Simulation summary

CoNi2Pt (Pmm2)
functional: DFT (r2SCAN)
formation energy: -0.06 eV/atom

MgRhSn2 (Cmcm, #63)
functional: DFT (r2SCAN)
nearest neighbours (Rh–Sn): 2.72 Å
nearest neighbours (Mg–Rh): 2.80 Å

amorphous Si85Sc15 oxide
functional: a learned potential
density: 2.329 g/cm³
number density: 66.819 atoms/nm³
mean coordination of the cations: 4.157

CrPd6Au5 (P2/m, #10)
functional: DFT (r2SCAN)
elastic constant (C46): 25.2 GPa

monoclinic SrAl4O7(100) with a tetragonal CdAs2(110) overlayer
functional: r2SCAN+rVV10
work of separation: 0.689 J/m²
shortest distance across: 2.23 Å
interface dipole: 2.19 eV

tripotassium hydrogen diselenate (K3HSe2O8) (C2/c, #15)
functional: DFT (r2SCAN)
remark: has imaginary modes; without LO-TO splitting
highest zone-center phonon: 1612 cm-1

AgCuAl4 (P4/mcc, #124)
functional: PET-MAD-S 1.6 (machine-learned potential)
lowest optical phonon at the zone centre (negative if imaginary): 66.05 cm⁻¹

MgScB4 (Pmmm, #47), 1 + 1 superlattice
functional: DFT-PBEsol
formation energy: -0.52 eV/atom

CaAu4Bi (F-43m, #216)
functional: DFT (r2SCAN)
nearest neighbours (Au–Au): 2.82 Å
nearest neighbours (Au–Bi): 3.31 Å
nearest neighbours (Ca–Au): 3.31 Å

Ag2InF6 (P21/c)
functional: hybrid DFT (HSE06)
sizes of the largest moments within atomic spheres (Ag): 0.34 μB

Cu3Sn (P63/mmc), Cu migration by the interstitial mechanism, path: the easiest that leads in all three directions
functional: r2SCAN on a learned potential's paths
migration barrier in all three directions: 0.34 eV

orthorhombic AlInN2(010) [wurtzite (10-10)] with a hexagonal VB2(10-11) overlayer
functional: r2SCAN+rVV10
shortest distance across: 1.56 Å
interface dipole: 0.79 eV

Ru2Ir2Co (Immm)
functional: DFT (r2SCAN)
lowest optical phonon at the zone centre (negative if imaginary): 110.8 cm⁻¹

Ba2La2Cu2Ti2O11 (P4/mmm, #123)
functional: DFT (r2SCAN)
elastic constant (C11): 296 GPa
elastic constant (C12): 115 GPa
elastic constant (C13): 85.4 GPa
elastic constant (C33): 193 GPa
elastic constant (C44): 71.4 GPa
elastic constant (C66): 110 GPa

Fm-3m Rb2Te(110) on I-42d CuGaSe2(101)
functional: r2SCAN+rVV10 with HSE06 band edges
valence offset (film less substrate): -1.14 eV
conduction offset (film less substrate): 0.0174 eV

Hg2GeSe4 (I-4, #82)
functional: r2SCAN and r2SCAN+rVV10
remark: signs depend on the cell's orientation
ions' part of the Pockels coefficient (r63): -5.80 pm/V
ions' part of the Pockels coefficient (r41): -1.44 pm/V
ions' part of the Pockels coefficient (r51): 0.15 pm/V
ions' part of the Pockels coefficient (r13): -0.75 pm/V

Heusler Co2NbGa
functional: DFT (r2SCAN)
formation energy: -0.34 eV/atom

Gd2OSe2 (Pnma, #62)
functional: DFT (r2SCAN)
electrons per atom (filled shells, Gd 5d): 1.5
band centre from the valence band top (filled shells, Gd 5d): -2.86 eV
electrons per atom (filled shells, Gd 4f): 7.1
band centre from the valence band top (filled shells, Gd 4f): -4.27 eV
electrons per atom (filled shells, O 2p): 4.8
band centre from the valence band top (filled shells, O 2p): -3.39 eV

V2Mn3CoGa2 (R3m, #160)
functional: DFT (r2SCAN)
magnetisation: 0.84 T
spin polarisation at Fermi level: 12 %

CsIn5Bi2 (P3m1), on the lattice of CsNa5Bi2
functional: HSE03
density of states within about 0.2 eV of the Fermi level: 0.564 states/eV per atom

C7H9BrClNO4 (P-1, #2)
functional: r2SCAN+rVV10
shear modulus: 5.5 GPa
Young's modulus: 14.5 GPa
Poisson ratio: 0.32
density: 1.96 g/cm³
hydrostatic bulk modulus: 12.1 GPa
universal anisotropy index: 3.0

tetragonal CdSiAs2(101) with a tetragonal ZnGeAs2(101) overlayer, lattice match 2
functional: hybrid DFT (HSE06)
remark: not checked against measurements
valence offset (film less substrate): 0.26 eV
conduction offset (film less substrate): -0.15 eV

CuAl2-type iron distannide
functional: DFT (r2SCAN)
elastic constant (C11): 177 GPa
elastic constant (C12): 20.3 GPa
elastic constant (C13): 39.1 GPa
elastic constant (C33): 185 GPa
elastic constant (C44): 47.9 GPa
elastic constant (C66): 70.2 GPa

InAl3B2Sb6 (P3m1)
functional: DFT (r2SCAN)
remark: metallic, and in good metals electrons carry most of the heat; the lattice part leaves out scattering by electrons, so may be too high
lowest optical phonon at the zone centre (negative if imaginary): 30.67 cm⁻¹
mean lattice thermal conductivity at 300 K: 9.945 W/(m K)
lattice thermal conductivity across the c axis at 300 K: 12.73 W/(m K)
mean lattice thermal conductivity at 300 K with a single isotope of each element: 10.21 W/(m K)